Simulation summary

Compound & Symmetry & System & Method & Remark & Result & experimental value \\
\hline
lanthanum iridium phosphide (LaIr$_{5}$P$_{2}$) & Immm & - & DFT (r2SCAN) & - & V$_{zz}$(La) 8.85 ×10²¹ V/m²; η of the EFG at La 0.08; modulus of the lanthanum nuclear quadrupole coupling e²Qq/h 44.1 MHz; highest NQR transition frequency for La 9.44 MHz; V$_{zz}$(P) 6.35 ×10²¹ V/m²; η of the EFG at P 0.04 & - \\
BaCa3Sr4Cd8 & R3m & - & SOGGA11 & doubtful: it includes the strain energy of another functional's geometry & heat of formation -0.22 eV per atom & - \\
strontium zirconium titanium oxide (SrZrTi$_{2}$O$_{7}$) & C2 & - & HSE06+BSE & - & lowest direct exciton binding energy 1.077 eV; energy of the lowest optically active exciton 4.741 eV; refractive index at 589 nm including excitonic effects 2.124 & - \\
tin selenide (Sn$_{4}$Se$_{5}$) & I4/m & - & DFT (PBEsol) & without LO-TO splitting & highest optical phonon frequency at Γ 143 cm-1 & - \\
La$_{3}$GeTe$_{2}$ & Fddd & (0 1 0) slab & r2SCAN+rVV10 & - & electron work function 3.04 eV & - \\
magnesium zirconium oxide (Mg$_{2}$ZrO$_{4}$) & C2/m & conduction electrons & r2SCAN+SOC & - & Seebeck coefficient at 600 K and a carrier concentration of 1e+18 cm⁻³ -619 μV K⁻¹; Seebeck coefficient at 600 K and a carrier concentration of 1e+19 cm⁻³ -422 μV K⁻¹; Seebeck coefficient at 600 K and a carrier concentration of 1e+20 cm⁻³ -236 μV K⁻¹; Seebeck coefficient at 600 K and a carrier concentration of 1e+21 cm⁻³ -105 μV K⁻¹ & - \\
Ce$_{6}$Si$_{4}$S$_{17}$ & P$\bar{1}$ & - & DFT (r2SCAN) & - & DOS effective mass m$_{d}$* of the conduction band 17 m_0; conduction-band effective DOS at room temperature 1.8e+21 per cm³; CB1–CB2 separation within the CBM spin channel 0.01 eV; spin splitting between the conduction band edges 0.12 eV; valence-band density-of-states effective mass 13 m_0; VB effective density of states at room temperature 1.2e+21 per cm³ & - \\
Cu$_{2}$FeGeS$_{4}$ & Pmn2$_{1}$ & - & DFT (r2SCAN) & - & G-modulus 33.5 GPa; modulus of elasticity 88.3 GPa; Poisson's ratio 0.32; mass density 4.31 g/cm3; inverse volume compressibility 80.9 GPa; universal anisotropic index 0.31 & Cu2FeGeS4 (tetragonal, I-42m): density 4.25 g/cm³ (experimental density) \\
RuIrGaAl intermetallic & Pmmm & - & DFT (r2SCAN) & - & unscreened free-carrier plasma energy ħω_p 6.41 eV; lowest plasmon frequency 20.81 eV; α$_{s}$ (opaque sample) 44 %; visible transmittance T$_{vis}$ at a film thickness of 10 nm 41 %; width of the hyperbolic region 0.00 eV; mean ε2 over 800–2500 nm (interband only, no Drude term) 10 & - \\
Ti$_{3}$SiN & Cmcm & dilute limit of Al doping & DFT (r2SCAN) & it replaces Si & solution enthalpy at the solid solubility limit 0.12 eV; volume change 3.2 Å³ per solute atom & - \\
Cu$_{3}$Ag intermetallic & I4/mmm & using the Cu$_{3}$In cell parameters & PET-MAD-S 1.6 (machine-learned potential) & - & lowest zone-center optical phonon frequency (negative if imaginary) 100.7 cm-1 & - \\
thulium (0001)/gallium fluoride (0001) & - & - & r2SCAN+rVV10 & this method failed a lab check: work of separation & separation work 5.05 J m⁻² & - \\
cesium thallium niobium bromide (CsTl$_{2}$NbBr$_{8}$) & P2/m & - & r2SCAN+rVV10 shifted to the HSE06 gap & - & theoretical excess of the optical onset over the energy gap 0.03 eV; direct absorption onset at α = 10 μm⁻¹ 1.44 eV; absorption coefficient at 589 nm from direct transitions 14 per μm; ideal solar cell efficiency for a 0.5 μm thick absorber with direct absorption only 32.3 % & - \\
RbSrInO3 & Cmcm & - & DFT (r2SCAN) & - & effective electron mass in the c direction 0.38 m_0; effective mass of electrons along the crystallographic b axis 0.38 m_0; m$_{e}$* along a 0.41 m_0 & - \\
(Fe$_{x}$Rh$_{1-x}$)$_{2}$O$_{3}$ (x = 0.75) & R$\bar{3}$c & chemically disordered alloy & r2SCAN+U & - & average sphere-integrated spin moment magnitude per Fe atom 3.88 μ_B; average sphere-integrated spin moment magnitude per Rh atom 0.07 μ_B; average sphere-integrated spin moment magnitude per O atom 0.06 μ_B & - \\
KCN & R3m & - & DFT (r2SCAN) & - & theoretical E$_{g}$ 5.50 eV & - \\
HfNb3Zn8 & P3m1 & - & DFT (r2SCAN) & - & unsigned on-site spin magnetic moment (Hf, w/ SOC) 0.35 μ_B & - \\
strontium tin oxide (Sr$_{2}$SnO$_{4}$) & P2$_{1}$/m & at a pressure of 4 GPa & DFT (r2SCAN) & without LO-TO splitting & highest optical phonon frequency at Γ 732 cm-1 & - \\
α-HgS & - & - & r2SCAN+rVV10 & - & DOS effective mass m$_{d}$* of the conduction band 0.59 m_0; conduction-band effective DOS at room temperature 1.1e+19 per cm³; CB1–CB2 separation 1.89 eV; effective hole mass 1.7 m_0; valence-band density-of-states effective mass 4.5 m_0; VB effective density of states at room temperature 2.4e+20 per cm³ & - \\
BaOsGa3 & Pm-3m & - & DFT (r2SCAN) & - & interband part of Im ε(ω) at a photon energy of 3 eV 15; interband part of Im ε(ω) at a photon energy of 5 eV 8.4 & - \\
LaY$_{4}$Sc intermetallic & C2/m & - & DFT (r2SCAN) & - & unscreened plasma frequency 1.85 eV; rms electron group velocity at E$_{F}$ 1.92 ×10⁵ m/s; figure of merit ρ$_{0λ}$ 29.5 ×10⁻¹⁶ Ω m²; lowest plasma frequency ω$_{p}$ 1.31 eV; maximum plasma energy ħω_p 2.51 eV; product of resistivity and electron mean free path along the most favourable axis 17.1 ×10⁻¹⁶ Ω m² & - \\
zinc chromium oxide (ZnCrO$_{4}$) & Cmcm & evaluated at temperature T = 300 K & DFT (r2SCAN) & - & κ$_{L}$ 4.5 W m⁻¹ K⁻¹; lattice thermal conductivity κ$_{pure}$ of isotopically pure material 4.6 W m⁻¹ K⁻¹; lattice contribution to the thermal conductivity with 100 nm grains 3.5 W m⁻¹ K⁻¹; lattice component of thermal diffusivity 1.8 mm²/s; isochoric heat capacity per unit volume 2.54 MJ/(m³ K); C$_{v}$-weighted anharmonic phonon linewidth as % of frequency 3.1 & - \\
CuInS2 & Pna21 & - & DFT (r2SCAN) & - & energy separation ΔE to the next valence band 0.00 eV & - \\
Au$_{4}$CuBi$_{4}$ intermetallic & I$\bar{4}$2m & at a pressure of 6 GPa & r2SCAN+D3(BJ)+SOC & - & D(E) averaged from about 0.2 eV below to about 0.2 eV above E$_{F}$ 0.410 states/eV per atom & - \\